First-principles data

r2SCAN+rVV10 gives HfSbSe₄ (C2/m) a field gradient Vzz (Hf) of -2.47 ×10²¹ V/m², a field gradient's asymmetry (Hf) of 0.59, a quadrupole coupling size (Hf) of 201 MHz, a highest NQR line (Hf) of 41.5 MHz, a field gradient Vzz (Sb) of 4.46 ×10²¹ V/m² and a field gradient's asymmetry (Sb) of 0.20.
r2SCAN+rVV10 gives VAg₃KSe₄ (P4̄3m) a field gradient Vzz (K) of 0.25 ×10²¹ V/m², a field gradient's asymmetry (K) of 0.00, a quadrupole coupling size (K) of 0.358 MHz, a highest NQR line (K) of 0.179 MHz, a field gradient Vzz (Ag) of -4.42 ×10²¹ V/m² and a field gradient's asymmetry (Ag) of 0.06.
r2SCAN+rVV10 gives Bi₂Fr₃Cl₉ (P3̄m1) a field gradient Vzz (Bi) of -4.50 ×10²¹ V/m², a field gradient's asymmetry (Bi) of 0.00, a quadrupole coupling size (Bi) of 45.9 MHz and a highest NQR line (Bi) of 7.65 MHz.
r2SCAN predicts that Ga₁₆Rh₇Hf₆ (Fm3̄m) has a field gradient Vzz (Hf) of 19.1 ×10²¹ V/m², a field gradient's asymmetry (Hf) of 0.00, a quadrupole coupling size (Hf) of 1558 MHz and a highest NQR line (Hf) of 334 MHz.
r2SCAN gives TiFr₂Te₃O₁₂ (R3̄m) a field gradient Vzz (Te) of -18.2 ×10²¹ V/m² and a field gradient's asymmetry (Te) of 0.27.
r2SCAN predicts that Ni₃Ti (P6₃/mmc) has a field gradient Vzz (Ti) of -1.34 ×10²¹ V/m², a field gradient's asymmetry (Ti) of 0.00, a quadrupole coupling size (Ti) of 7.99 MHz, a highest NQR line (Ti) of 1.71 MHz, a field gradient Vzz (Ni) of 2.98 ×10²¹ V/m² and a field gradient's asymmetry (Ni) of 0.51.
r2SCAN predicts that PtHfMg (P4/nmm) has a field gradient Vzz (Mg) of -1.17 ×10²¹ V/m², a field gradient's asymmetry (Mg) of 0.00, a quadrupole coupling size (Mg) of 5.64 MHz, a highest NQR line (Mg) of 1.69 MHz and a field gradient's asymmetry (Hf) of 0.00.
r2SCAN+rVV10 predicts that ZrY₄Sb₅ (I4/mmm) has a field gradient Vzz (Zr) of -5.35 ×10²¹ V/m², a field gradient's asymmetry (Zr) of 0.00, a quadrupole coupling size (Zr) of 22.8 MHz and a highest NQR line (Zr) of 6.83 MHz.